[DFT-r2SCAN] In7PAs4Sb2 [R3m, #160] (remark: doubtful: it includes the strain energy of another functional's geometry): heat of formation = -0.3 eV/atom
[r²SCAN+rVV10] Rb2TiP2 [Ibam], at 300 K: lattice thermal conductivity along the a axis within a single 100 nm grain = 0.87 W/(m·K), b-axis κ_ph within one 100 nm crystallite = 0.62 W/(m·K), single-grain lattice thermal conductivity κ_l (c axis, 100 nm grain) = 3.6 W/(m·K)